DFT results

r2SCAN+rVV10 gives rhombohedral Ir2Si3Te3 (R-3) an average volume per atom of 22 Å³/atom.
DFT (PBEsol) predicts that CuAg7 (I4/mmm) has an average volume per atom of 16 Å³/atom.
DFT (r2SCAN) predicts that orthorhombic ordered IrSn0.5Si0.5 (Pmmn) has a B_0 of 195 GPa.
DFT (r2SCAN) gives orthorhombic Ti3PtN (Cmcm) a bare intraband plasma frequency ħω_p of 3.25 eV, a minimum principal-axis bare plasma energy ħω_p,min of 2.34 eV, a first (lowest) plasmon energy of 14.20 eV, a solar absorptance α_s (opaque) of 42 %, a visible transmittance T_vis at a film thickness of 10 nm of 23 % and a spectral width of the hyperbolic regime of 0.00 eV.